{"compound": "(11-20) Ga2AlP2As surface", "space_group": "P3m1", "system": "7.9 Å thick film", "method": "r²SCAN", "surface energy [J/m²]": 0.9}
{"compound": "(21-30) KIr3B2 surface", "space_group": "P6/mmm", "method": "r²SCAN", "surface energy [J/m²]": 1.8}